Calculated properties

At the SCAN level, Heusler ZrNi2In (space group Fm-3m) shows a unit cell volume (16 atoms) of 242.9 Å³.